{"formula": "As₂Br₂NbV", "sg": "Cm, #8", "xc": "PBE", "remark": "another spin order may be lower", "total magnetic moment [μB per formula unit]": 1.21}
{"formula": "O₁₂RuY₆", "sg": "R3̄, #148", "xc": "r²SCAN", "net magnetic moment [μB/formula unit]": 2.00}
{"formula": "Al₁₆MgPb₇Te₃₂", "sg": "I422, #97", "xc": "HSEsol", "total spin moment per formula unit [μB]": 0.00}
{"formula": "OsBr6F2", "sg": "P21/c", "xc": "r2SCAN+rVV10", "net magnetisation per formula unit [μB]": 0.00}
{"formula": "La₂MoO₆", "sg": "P3̄, #147", "xc": "r²SCAN", "net magnetic moment [μB/formula unit]": 0.00}
{"formula": "BeCu₂S₄Si", "sg": "Pmn2₁, #31", "xc": "r²SCAN", "total moment μ_tot [μB per formula unit]": 0.00}
{"formula": "Na3CuGa4Si8O24", "sg": "P2", "xc": "r²SCAN", "net magnetisation per formula unit [μB]": 0.00}
{"formula": "Cr₃KO₉Ta", "sg": "Pmn2₁, #31", "xc": "PBE+U", "remark": "another spin order may be lower", "magnetic moment [μB/formula unit]": 6.01}
{"formula": "FeIrNi", "sg": "I4mm", "xc": "PBEsol+SOC", "remark": "another spin order may be lower", "magnetic moment [μB per formula unit]": 2.71}
{"formula": "Co₂Ga₄GeZn", "sg": "P2, #3", "xc": "r2SCAN+rVV10", "net moment per formula unit [μB]": 0.00}
{"formula": "CeCo2Zn", "sg": "Fm-3m", "xc": "PBE", "net magnetisation per formula unit [μB]": 0.00}
{"formula": "Co₉Ni₂Si₂₆", "sg": "P3̄m1, #164", "xc": "r²SCAN", "total magnetic moment per formula unit [μB]": 0.00}
{"formula": "Hg₅MnSe₂Te₄", "sg": "Cm, #8", "xc": "PBE", "remark": "another spin order may be lower", "total moment μ_tot [μB per formula unit]": 4.98}
{"formula": "AgAlSc₂", "sg": "P4/mmm, #123", "xc": "r²SCAN", "total spin moment [μB per formula unit]": 0.00}
{"formula": "Fe₂KRbS₄", "sg": "C2, #5", "xc": "r²SCAN", "total spin moment per formula unit [μB]": 0.00}
{"formula": "Ag₂Au₅Mn", "sg": "I4/mmm, #139", "xc": "HSE06", "remark": "other calculations of this phase find no net moment", "net magnetic moment [μB per formula unit]": 4.63}
{"formula": "Ag₃O₄", "sg": "Cmmm, #65", "xc": "r²SCAN", "total moment μ_tot [μB per formula unit]": 0.00}
{"formula": "double perovskite Ba₂HoNbO₆", "xc": "HSE06", "remark": "other calculations of this phase find no net moment", "net moment [μB/formula unit]": 4.0}
{"formula": "Ag₃Pd₂Sr", "sg": "Imm2, #44", "xc": "r²SCAN", "total moment μ_tot [μB per formula unit]": 0.00}
{"formula": "F₄Mo", "sg": "C2/c, #15", "xc": "r2SCAN+U+rVV10", "net moment [μB/formula unit]": 0.00}
{"formula": "AlO₆Ti₃", "sg": "P2₁/c, #14", "xc": "r²SCAN", "total magnetic moment [μB per formula unit]": 0.00}
{"formula": "C₂₂H₁₈CoN₂O₁₀", "sg": "P1̄, #2", "xc": "r2SCAN+rVV10", "total magnetic moment per formula unit [μB]": 3.00}
{"formula": "BPd₃", "sg": "Pnma, #62", "xc": "PBE", "net moment [μB/formula unit]": 0.00}
{"formula": "AuHf₃N", "sg": "Pm3̄m, #221", "xc": "r²SCAN", "total magnetic moment per formula unit [μB]": 0.00}
{"formula": "BCuHg₂S₄", "sg": "I4̄, #82", "xc": "HSE06", "magnetic moment [μB per formula unit]": 0.00}
{"formula": "CaAgSb", "sg": "P4/nmm", "xc": "r2SCAN+rVV10", "net magnetic moment [μB/formula unit]": 0.00}
{"formula": "Ga₂Se₅", "sg": "C2/m, #12", "xc": "r2SCAN+rVV10", "net moment per formula unit [μB]": 0.00}
{"formula": "Co₂NiPd", "sg": "Pmm2, #25", "xc": "PBEsol", "remark": "another spin order may be lower", "magnetic moment per formula unit [μB]": 4.70}
{"formula": "ClCu₁₆InSe₂₄Sn₇Te₇Zn₈", "sg": "Cm, #8", "xc": "HSEsol", "magnetic moment [μB/formula unit]": 0.00}
{"formula": "K₂MgSiTe₄", "sg": "I4̄2m, #121", "xc": "r²SCAN", "total spin moment [μB per formula unit]": 0.00}
{"formula": "CaNi₂O₆Pd", "sg": "Cmmm, #65", "xc": "r2SCAN+U", "net magnetic moment [μB per formula unit]": 0.00}
{"formula": "ClNa", "sg": "C2/m, #12", "xc": "r²SCAN", "magnetic moment [μB/formula unit]": 0.00}